r2SCAN with HSE06 band edges run on ErBi2O4Cl [P4/mmm, tetragonal], vacancy on the erbium sublattice (remark: further charges may be stable) finished: unpaired electron count excluding 4f shells at charge +3 = 0.00, unpaired electron count excluding 4f shells at charge +1 = 2, unpaired electron count excluding 4f shells at charge -2 = 1, unpaired electron count excluding 4f shells at charge -3 = 0.00